Simulation summary

Task: estimate the hybrid DFT (HSE06) result for the Lu–N complex (Lu_{Hf}–N_{O}) in baddeleyite-type HfO2 (remark: the host may rearrange around Lu_Hf–N_O(+5); Lu_Hf–N_O(+5) may not be converged).
Answer: net spin moment at charge +5 1 μB

Task: estimate the hybrid DFT (HSE06) result for tetragonal Au2CdI4 [I-4].
Answer: computed E_gap 1.94 eV

Task: estimate the DFT (PBEsol) result for rhombohedral SnLa2PbO6 [R3].
Answer: bulk elastic modulus 96 GPa

Q: What does DFT (r2SCAN) give for Sm5Ru2 [C2/c] (remark: 4f levels left out)?
A: The computed E_gap is 0.00 eV.

Task: estimate the r2SCAN+rVV10 result for rhombohedral GaBiNa2Br6 [R3].
Answer: me* 1.00 m_0

Q: What does hybrid DFT (HSE06) give for tetragonal TaCu2LiS4 [P-42m] (temperature: 300)?
A: The phonon thermal conductivity in the direction of highest conductivity at 300 K from HSE06 Boltzmann transport calculations is 5.45 W m-1 K-1, the Tr(κL)/3 of the isotope-pure crystal at 300 K from the phonon Boltzmann equation with HSE06 is 4.29 W m-1 K-1, the Γ_4ph/Γ_total of heat-carrying modes (300 K, BTE, HSE06) is 12.1 %, the cutoff MFP giving half of the total lattice thermal conductivity at 300 K by the BTE with the HSE06 hybrid functional is 97.7 nm, the κL along a at 300 K (HSE06, BTE) is 5.45 W m-1 K-1 and the κ_lat along the b axis at 300 K from the phonon Boltzmann equation in HSE06 is 5.45 W m-1 K-1.

Task: estimate the hybrid DFT (HSE06) result for monoclinic Sn2PaNa3S6 [C2/m].
Answer: computed E_gap 2.00 eV

Q: What does r2SCAN+rVV10 give for Rb4LiCe3Se8 [R-3m]?
A: The V/N is 31.1 Å³ per atom.

Task: estimate the DFT (r2SCAN) result for Ba3Sr2Si2N6 [C2/c].
Answer: 46 component of the elastic stiffness tensor in Voigt notation -8.0 GPa

Task: estimate the r2SCAN+rVV10 result for monoclinic C15H18O7 [P21].
Answer: C 2p PDOS per atom integrated over occupied states 2.6, occupied C 2p band centre relative to the VBM -4.58 eV, H 1s PDOS per atom integrated over occupied states 0.7, occupied H 1s band centre relative to the VBM -4.89 eV, O 2p PDOS per atom integrated over occupied states 4.5 and occupied O 2p band centre relative to the VBM -3.40 eV

Task: estimate the hybrid DFT (HSE06) result for monoclinic CAsOF7 [Cm].
Answer: computed Eg^dir 7.74 eV

Task: estimate the DFT (r2SCAN) result for Cr8P5 [Amm2].
Answer: logarithmic volume derivative of the magnetic moment 1.57 and bulk modulus B 85.2 GPa

Task: estimate the DFT (r2SCAN) result for tetragonal In2ZnTi9 [P4/mmm].
Answer: magnitude of e²qQ/h at the In site 1.30 MHz and highest NQR transition frequency for In 0.217 MHz

Task: estimate the r2SCAN+rVV10 result for amorphous silicon calcium oxide (Si0.71Ca0.29O1.71) (remark: a learned potential made the glass; this method failed its lab check; its conductivities tend to be low).
Answer: kAF (T = 600 K) 0.945 W m-1 K-1

Task: estimate the hybrid DFT (HSE06) result for W vacancy in 2H-WS2 [P63/mmc].
Answer: net spin moment at charge 0 0 μB and net spin moment at charge -1 1 μB

Q: What does diffusion Monte Carlo on cohesion (with LDA's fixed nodes, against r2SCAN) give for tetragonal Ba5OS4 [I4]?
A: The DMC correction to the cohesive energy is -0.04 eV/atom.